DFT results

r2SCAN with HSE06 band edges run on chalcopyrite beryllium silicon nitride in I4̄2d, tetragonal, N-on-Si antisite defect, in the growth regime where the defect forms most readily finished: defect formation energy ΔHD,q (q = +1, EF = EV) = 5.36 eV, defect formation energy ΔHD,q (q = 0, EF = EV) = 8.27 eV, defect formation energy ΔHD,q (q = -1, EF = EV) = 12.04 eV
r2SCAN+U run on Ba₄SrMn₂O₉ in P321, trigonal finished: B/G ratio = 1.97, speed of sound (longitudinal) = 5.14 km/s, shear sound velocity = 2.83 km/s, average acoustic velocity = 3.15 km/s, Debye temperature TD = 376 K, minimum phonon thermal conductivity = 0.96 W m⁻¹ K⁻¹